With DFT (r2SCAN), we obtain for ZnPt₃Y₄ [Imm2, #44] an unscreened intraband plasma energy of 3.02 eV, a minimum unscreened plasma energy over polarizations of 2.07 eV, an energy of the lowest-lying plasmon of 13.07 eV, a plasmonic figure of merit −ε′/ε″ at 633 nm of 0.67, an αs (opaque sample) of 39 % and a visible light transmission (VLT) through a 10 nm film of 41 %.
Calculations on Nb₁₀Si₃B₃ [Fmm2, #42] with DFT (r2SCAN) yield an unscreened intraband plasma energy of 2.66 eV, a minimum unscreened plasma energy over polarizations of 2.61 eV, an energy of the lowest-lying plasmon of 21.04 eV, an αs (opaque sample) of 44 %, a visible light transmission (VLT) through a 10 nm film of 22 % and a width of the photon-energy range with hyperbolic dispersion of 0.00 eV.
Calculations on Nd5Sb3 [P63/mcm] with r²SCAN+rVV10 yield an unscreened intraband plasma energy of 2.77 eV, a minimum unscreened plasma energy over polarizations of 2.10 eV, an energy of the lowest-lying plasmon of 14.24 eV, an αs (opaque sample) of 56 %, a visible light transmission (VLT) through a 10 nm film of 40 % and a width of the photon-energy range with hyperbolic dispersion of 0.00 eV.
Calculations on Sn₄Pd₆Ba [P6̄m2, #187] with DFT (r2SCAN) yield an unscreened intraband plasma energy of 3.69 eV, a minimum unscreened plasma energy over polarizations of 3.04 eV, an energy of the lowest-lying plasmon of 12.31 eV, a plasmonic figure of merit −ε′/ε″ at 633 nm of 0.19, an αs (opaque sample) of 39 % and a visible light transmission (VLT) through a 10 nm film of 32 %.